Calculated properties

1. GaAl2 (space group I4/mmm): PET-OMAD-S (machine-learned potential) conventional cell volume (6 atoms) 98.75 Å³
2. Cu5Au4Zn3 (space group P321): PET-OMAD-S (machine-learned potential) unit-cell volume (12 atoms) 168.0 Å³
3. Fe3CoSn8 (space group P422): GGA-PBEsol (remark: not the ground state; doubtful: the cell isn't fully relaxed) unit-cell volume (12 atoms) 216.8 Å³, volume per atom 18.06 Å³
4. CrCoGe (space group P63/mmc): GGA-PBE volume of the unit cell 75.12 Å³, number of atoms in the cell 6, volume per atom 12.52 Å³
5. HfTiMo2N2 (space group Pm): LDA unit cell volume 73.64 Å³, number of formula units Z 1
6. Ta12RhAuSb2 (space group Pmm2): HSE volume of the unit cell 285.0 Å³, number of formula units Z 1, volume per atom 17.81 Å³
7. La2Si3O9 (space group P63/m): LDA cell volume V (Z = 2) 385.4 Å³, volume per atom 13.76 Å³
8. Cs3TbBi2Te6 (space group C2/m): r2SCAN+rVV10 unit cell volume 960.7 Å³, number of atoms in the cell 24
9. Ba2PbTiO6 (space group Fm-3m): r²SCAN cell volume V 565.2 Å³, number of atoms in the cell 40
10. NaLiNbO2 (space group P3m1): GGA-PBE cell volume (5 atoms) 64.66 Å³
11. MgNb2O6 (space group Pbcn): PBE0 cell volume 406.8 Å³, number of atoms in the cell 36
12. LaLuScMg3 (space group I4/mmm): MACE-MPA-0 (machine-learned potential) unit-cell volume 640.2 Å³, number of formula units Z 4, volume per atom 26.67 Å³
13. YZrSnC (space group P63mc): TPSS cell volume V 158.8 Å³, number of atoms in the cell 8
14. Sc2GeC (space group R3m): GGA-PBEsol cell volume (hexagonal axes, Z = 3) 194.6 Å³, volume per atom 16.22 Å³
15. Ag2Cu5 (space group R-3m): r²SCAN volume of the unit cell (hexagonal axes) 279.3 Å³, number of formula units Z 3
16. Ti3NbRu4 (space group P4/mmm): r²SCAN volume of the unit cell (Z = 1) 117.8 Å³, volume per atom 14.73 Å³
17. CsZnP (space group P63/mmc): GGA-PBE volume of the unit cell 174.3 Å³, number of atoms in the cell 6
18. Au2AlBSe4 (space group I-4): GGA-PBEsol volume of the unit cell (Z = 2) 338.0 Å³, volume per atom 21.12 Å³
19. RbK(IO3)2 (space group R3m): r²SCAN cell volume (hexagonal axes) 549.0 Å³, number of formula units Z 3
20. Nb2GeC MAX phase: r²SCAN unit cell volume 114.8 Å³, number of formula units Z 2
21. Tl2PtBr4 (space group I4/mmm): rev-vdW-DF2 unit-cell volume (14 atoms) 475.4 Å³
22. Cs2MnVF6 (space group Pmma): r2SCAN+U volume of the unit cell (20 atoms) 375.6 Å³
23. YLuInSc3Pd6 (space group Imm2): optPBE-vdW volume of the conventional unit cell 460.7 Å³, number of atoms in the cell 24
24. GeSi2O6 (space group C2): rigid-ion Morse (force field) volume of the conventional unit cell (18 atoms) 247.3 Å³
25. Au6In (space group R-3): HSE volume of the conventional unit cell (hexagonal axes) 383.1 Å³, number of formula units Z 3
26. rock-salt TaC (space group Fm-3m): GGA-PBE volume of the conventional unit cell (8 atoms) 89.86 Å³
27. B2 RhAl: GGA-PBE unit cell volume 27.03 Å³, number of atoms in the cell 2, volume per atom 13.51 Å³
28. Ti3AlC (space group Pm-3m): r²SCAN volume of the unit cell (5 atoms) 72.35 Å³
29. InGa3SbAs3 (space group P1): GGA-PBEsol volume of the unit cell (16 atoms) 407.0 Å³
30. ZrNi2In (space group P63/mmc): SCAN unit-cell volume (Z = 2) 125.6 Å³, volume per atom 15.70 Å³
31. Sn2HfSiO8 (space group C2/m): r²SCAN unit cell volume (24 atoms) 264.1 Å³, volume per atom 11.00 Å³
32. Pb2SnSiSb4 (space group I-4): TM unit cell volume 431.9 Å³, number of atoms in the cell 16